Calculated properties

## NiPPr (P6$_3$/mmc, No. 194)
r2SCAN results
unit cell volume (6 atoms): 111.4 Å³
volume per atom: 18.56 Å³

## CSi2N4 (P21/m)
GFN1-xTB (tight binding) results
unit cell volume (14 atoms): 131.0 Å³

## Ba$_{18}$Bi$_{11}$O$_{48}$P (P1, No. 1)
r2SCAN results
unit cell volume: 1393 Å³
number of atoms in the cell: 78

## ordered ZnSnAs$_{1.5}$P$_{0.5}$ (C2, No. 5)
r2SCAN+rVV10 results
unit cell volume (16 atoms): 388.3 Å³

## Cr3Mn3Zn2C2 (P-4m2)
PBE results
unit cell volume: 116.4 Å³
number of atoms in the cell: 10

## NNbTa (P4/nmm, No. 129)
LDA results
unit cell volume (Z = 2): 75.22 Å³

## GaK$_2$Se$_6$Tl (Cm, No. 8)
HSE06 results
unit cell volume: 613.0 Å³
number of atoms in the cell: 20
volume per atom: 30.65 Å³

## Au4VO4 (I-42m)
PBEsol results
unit cell volume: 267.8 Å³
number of formula units Z: 2

## Rh$_2$SeSi$_2$ (P2$_1$, No. 4)
r2SCAN+rVV10 results
unit cell volume (80 atoms): 1257 Å³
volume per atom: 15.71 Å³

## CNb$_2$Si (R$\bar{3}$m, No. 166)
PET-OMat-S (machine-learned potential) results
unit cell volume (hexagonal axes): 172.8 Å³
number of formula units Z: 3
volume per atom: 14.40 Å³

## MgSe$_3$Te$_2$Zn$_4$ (Cm, No. 8)
PBEsol results
unit cell volume: 505.9 Å³
number of formula units Z: 2
volume per atom: 25.29 Å³

## bct Sn (I4/mmm)
PBEsol results
unit cell volume: 52.12 Å³
number of atoms in the cell: 2
volume per atom: 26.06 Å³

## AlB$_3$P$_4$ (Imm2, No. 44)
revPBE+D3(BJ) results
unit cell volume: 249.8 Å³
number of atoms in the cell: 16

## zincblende boron monophosphide
PET-MAD-S 1.6 (machine-learned potential) results
unit cell volume: 93.60 Å³
number of formula units Z: 4

## Li8Ga (I4/mmm)
r2SCAN results
unit cell volume (Z = 2): 335.9 Å³
volume per atom: 18.66 Å³

## Gd$_2$NiZn$_3$ (Pmm2, No. 25)
PET-OMat-S (machine-learned potential) results
unit cell volume (6 atoms): 120.0 Å³